Calculated properties

ReO3 (space group R-3m) by r²SCAN => unit-cell volume (hexagonal axes) 160.0 Å³, number of atoms in the cell 12
FeMnGe (space group Pmmn) by LDA => unit-cell volume 72.44 Å³, number of formula units Z 2
Al2PtRh (space group P4/mmm) by LDA => unit-cell volume 53.95 Å³, number of formula units Z 1
SnCuAcSe3 (space group Cmcm) by r2SCAN+rVV10 => unit-cell volume (Z = 4) 608.9 Å³
Ga2RuLa6 (space group P-62m) by r²SCAN => unit-cell volume (9 atoms) 262.1 Å³, volume per atom 29.12 Å³
Cu4W (space group I4/mmm) by SG4 => unit-cell volume 123.3 Å³, number of atoms in the cell 10, volume per atom 12.33 Å³
AlV4C2P (space group P-6m2) by HSE06 => unit-cell volume 89.57 Å³, number of formula units Z 1, volume per atom 11.20 Å³
Ga4InSb5 (space group Cm) by LDA => unit-cell volume 580.8 Å³, number of formula units Z 2, volume per atom 29.04 Å³